DFT results

tetragonal F4Mn2O2Ti in P4_2nm
functional: r2SCAN+U
density: 4.01 g/cm³
energy above competing phases: 41 meV/atom

K3PtH6 in P-3m1
functional: HSE06
density: 2.42 g/cm³

trigonal SeSn in P3m1
functional: r2SCAN+rVV10
density: 5.38 g/cm³
energy above competing phases: 94 meV/atom
cohesive energy: 3.47 eV/atom
expt.: SeSn (Pnma): density 6.2 g/cm³, cohesive energy 619 kJ/mol (heats of formation)

tetragonal CsF4Ga in P4/mmm
functional: r2SCAN
density: 4.76 g/cm³
energy above competing phases: -8 meV/atom
cohesive energy: 4.20 eV/atom

wurtzite-stannite Cu2S4SiZn
functional: r2SCAN
density: 4.04 g/cm³
energy above competing phases: -15 meV/atom
cohesive energy: 3.90 eV/atom
expt.: density 3.94 g/cm³ (orthorhombic)

cubic NaSbSr2 in Fm-3m
functional: r2SCAN+rVV10
density: 3.92 g/cm³
energy above competing phases: 222 meV/atom
cohesive energy: 2.55 eV/atom
states at Fermi level: 0.31 per eV per atom

U9C3P2S4 in P31m
functional: r2SCAN
density: 10.87 g/cm³
cohesive energy: 6.18 eV/atom
states at Fermi level: 1.01 per eV per atom

orthorhombic LaSi in Cmcm
functional: r2SCAN
density: 5.37 g/cm³
energy above competing phases: -33 meV/atom
cohesive energy: 5.11 eV/atom
states at Fermi level: 0.75 per eV per atom
expt.: LaSi (Pnma): density 5.43 g/cm³ (X-ray)

monoclinic OsSbTe in P2_1/c
functional: r2SCAN
density: 10.76 g/cm³
cohesive energy: 4.45 eV/atom
expt.: density 10.96 g/cm³ (arsenopyrite type, 298 K, X-ray density)

orthorhombic BCrO4Pb in Pnma
functional: r2SCAN+U
density: 6.49 g/cm³
energy above competing phases: -28 meV/atom

orthorhombic AlMnTi in Amm2
functional: r2SCAN
density: 4.73 g/cm³
cohesive energy: 4.14 eV/atom
states at Fermi level: 0.69 per eV per atom

monoclinic Li2SeO4·H2O in P2_1
functional: r2SCAN
density: 2.60 g/cm³
energy above competing phases: 2 meV/atom
cohesive energy: 3.87 eV/atom
expt.: density 2.565 g/cm³

tetragonal Al2BaF8 in I-42m
functional: r2SCAN
density: 3.72 g/cm³
cohesive energy: 5.45 eV/atom

weberite-type AlF7Na2Ni
functional: r2SCAN+U
density: 3.40 g/cm³
energy above competing phases: 4 meV/atom

trigonal AuInPdSb in P3m1
functional: PBEsol
density: 10.70 g/cm³
mean distance to the nearest neighbour: 2.745 Å
lattice constant a: 4.163 Å
lattice constant c: 5.583 Å
mean distance from the In site to its 6 nearest neighbours: 2.780 Å

V3Al in P4/mmm
functional: r2SCAN
density: 5.24 g/cm³
energy above competing phases: 34 meV/atom
cohesive energy: 4.65 eV/atom
states at Fermi level: 0.10 per eV per atom

rhombohedral K2O8PbW2 in R-3m
functional: r2SCAN+rVV10
density: 6.09 g/cm³
energy above competing phases: 13 meV/atom
cohesive energy: 5.67 eV/atom

monoclinic Ni3O12Sn3Sr2 in C2
functional: r2SCAN
density: 5.26 g/cm³
energy above competing phases: 80 meV/atom
cohesive energy: 4.91 eV/atom

monoclinic IrLa2NaO6 in P2_1/c
functional: PBE
density: 7.13 g/cm³
energy above competing phases: -28 meV/atom
cohesive energy: 5.83 eV/atom
states at Fermi level: 0.54 per eV per atom

monoclinic Co4NiPt in C2/m
functional: r2SCAN
density: 11.65 g/cm³
energy above competing phases: 66 meV/atom
cohesive energy: 4.89 eV/atom
states at Fermi level: 0.98 per eV per atom

TlAgHgTeSe in Pnma
functional: PBEsol
density: 8.62 g/cm³

hexagonal Al4I3La8Ni4 in P-6m2
functional: PBE
density: 5.20 g/cm³
energy above competing phases: 47 meV/atom
cohesive energy: 4.36 eV/atom
states at Fermi level: 0.71 per eV per atom

tetragonal InNi2SbTi2 in P-4m2
functional: r2SCAN
density: 7.25 g/cm³
cohesive energy: 4.48 eV/atom

monoclinic AlCrNiO4 in P2_1
functional: r2SCAN+U
density: 4.85 g/cm³
energy above competing phases: 37 meV/atom